gadolinium copper oxide GdCuO2 in P6_3/mmc by DD-r2SCANH (remark: other calculations of this phase find no net moment) -> total spin moment 7.0 μB per formula unit
barium titanium oxide Ba4Ti3O10 in Fmm2 by r2SCAN -> net moment 0.00 μB/formula unit
potassium indium silicide K3In3Si20 in Pm-3n by r2SCAN -> magnetic moment 0.00 μB/formula unit
Nb-Fe-Pt compound NbFe4Pt5 in P4/mmm by r2SCAN -> total magnetic moment 0.00 μB per formula unit
BaLaO6RuSr in F-43m by OFR2 (remark: not the ground state) -> total magnetic moment 3.0 μB per formula unit
Cs2MoI4Cl2 in P-1 by r2SCAN+U+rVV10 -> total magnetization 2.00 μB per formula unit
titanium cobalt antimonide Ti6CoSb2 in P-62m by r2SCAN -> magnetic moment 0.00 μB per formula unit
AlGa3Mn3O12Y in R-3 by PBEsol (remark: not the ground state) -> net moment per formula unit 12.0 μB
sodium gold phosphide Na2AuP in Cmcm by PBE -> total magnetization 0.00 μB per formula unit
Y-Rh-Sn compound Y3RhSn2 in Pnma by r2SCAN (remark: the magnetic order is undecided) -> total spin moment 0.31 μB/formula unit
Cr5MgSe7Te in R3m by PBEsol (remark: another spin order may be lower) -> total magnetization 16.00 μB per formula unit
lithium manganese vanadium oxide Li4MnVO6 in C2/c by r2SCAN (remark: another spin order may be lower) -> magnetic moment per formula unit 4.00 μB
HfTi2N2 in Immm by r2SCAN -> net moment per formula unit 0.00 μB
silver antimony disulfide in Pnma by r2SCAN+D4 -> net moment 0.00 μB/formula unit
La-Co-Sn compound LaCoSn in P4/nmm by PBEsol+SOC (remark: other calculations of this phase find no net moment) -> total magnetic moment per formula unit 0.59 μB
L12 Pt3V by r2SCAN -> total magnetization 1.39 μB per formula unit